Q: What does r²SCAN+U give for LiReO4 in F-43m?
A: The unit-cell volume (Z = 4) is 601.2 Å³.

Q: What does DFT-PBE give for B2 TiZn in Pm-3m?
A: The conventional cell volume is 31.03 Å³ and the number of atoms in the cell is 2.

Task: estimate the MACE-MPA-0 (machine-learned potential) result for Ti₄AlN₅ in C2/m, No. 12.
Answer: unit cell volume 188.2 Å³ and number of atoms in the cell 20

Task: estimate the r²SCAN+rVV10 result for Cs₂CaPt₂ in Ibam, No. 72.
Answer: conventional cell volume (20 atoms) 729.8 Å³ and volume per atom 36.49 Å³

Q: What does DFT-PBEsol give for LaH₂F in P6/mmm, No. 191?
A: The volume of the unit cell (Z = 1) is 68.59 Å³ and the volume per atom is 17.15 Å³.

Q: What does DFT (r2SCAN) give for CaHfGeO₅ in C2/c, No. 15?
A: The unit cell volume (Z = 4) is 424.6 Å³.

Task: estimate the DFT-PBEsol result for GaAl₂Sb₃ in Imm2, No. 44.
Answer: unit cell volume (Z = 2) 349.1 Å³ and volume per atom 29.09 Å³

Task: estimate the BLYP result for Lu2PdGa8 in P4/mmm.
Answer: unit cell volume 221.6 Å³, number of formula units Z 1 and volume per atom 20.14 Å³